VASP (PBEsol with hybrid band edges) run on Na-doped SnSe (10^17.5 cm⁻³) grown at 350 °C with an anion share of 1 finished: log₁₀ of the valence-band hole concentration in cm⁻³ = 18.33, supersaturation (μ − μ_sat) = -0.427 eV
VASP (PBEsol with hybrid band edges) run on Mg-doped GaSe (10^17.5 cm⁻³) grown at 700 °C with an anion share of 1 finished: log₁₀ of the valence-band hole concentration in cm⁻³ = 15.16, log10 of the solid solubility limit in atoms/cm³ = 16.32
Our DFT code (r²SCAN) run on ZnTe:Li,S ([Li] = 10^20.3 cm⁻³, [S] = 10^19.5 cm⁻³) grown at 1000 °C with anion share 1 finished: log₁₀ of the valence-band hole concentration in cm⁻³ = 20.27, base-10 logarithm of the compensating charge per cubic centimeter = 18.26, log10 of the solid solubility limit in atoms/cm³ = 20.76, supersaturation (μ − μ_sat) = -0.163 eV
VASP (PBEsol with hybrid band edges) run on Be-doped GaP (10^19.1 cm⁻³) grown at 720 °C with an anion share of 0.5 finished: log₁₀ of the valence-band hole concentration in cm⁻³ = 18.75, acceptor transition level relative to the VBM = 0.0392 eV, supersaturation (μ − μ_sat) = 0.0109 eV
HSE06 defect energies in mass action run on 4H-SiC with aluminum doping of 10^20.15 cm⁻³ for a growth temperature of 2200 °C and an anion share of 1 finished: log₁₀ of the valence-band hole concentration in cm⁻³ = 19.14, supersaturation (μ − μ_sat) = -0.142 eV